RbBeSiF7 (P3m1) by r2SCAN0 -> computed minimum direct band gap 10.17 eV, D_calc 2.83 g cm⁻³
NaN3 (I4/mcm) by HSE06 -> computed minimum direct band gap 4.95 eV
CsCaAcTe3 (Cmcm) by HSE06 -> computed minimum direct band gap 2.89 eV
Tl2Cd2Te3 (C2/m) by r²SCAN -> computed minimum direct band gap 1.32 eV
PbCu(OH)4 (P1) by r²SCAN -> computed minimum direct band gap 2.39 eV
BiHf2O3F5 (Cm) by HSE06 -> computed minimum direct band gap 4.62 eV, D_calc 9.08 g cm⁻³, E_compound − E_competing phases 156 meV atom⁻¹
Sr2CrOsO6 (P4/nnc) by r2SCAN+U -> computed minimum direct band gap 1.10 eV
KSi2BS6 (P1) by HSE06 -> computed minimum direct band gap 3.60 eV
Ac2AsO4(N3) (P-1) by r2SCAN+rVV10 -> computed minimum direct band gap 4.23 eV
LiMnVF6 (P42nm) by PBE -> computed minimum direct band gap 0.30 eV
half-Heusler LiMgSb (F-43m) by r²SCAN -> computed minimum direct band gap 2.16 eV
BaNd2PtO5 (P4/mbm) by HSE06 (remark: 4f levels left out) -> computed minimum direct band gap 3.93 eV
CsCr2NSe2 (Pmm2) by PBE -> computed minimum direct band gap 0.26 eV
Cr2TaO6 (P21) by HSE06+D3 -> computed minimum direct band gap 1.51 eV, D_calc 6.92 g cm⁻³
Au2HfCl4F2 (Fmmm) by HSE06 -> computed minimum direct band gap 1.82 eV
LiAcTeF2 (R3m) by HSE06 -> computed minimum direct band gap 4.19 eV, D_calc 6.57 g cm⁻³, E_compound − E_competing phases 27 meV atom⁻¹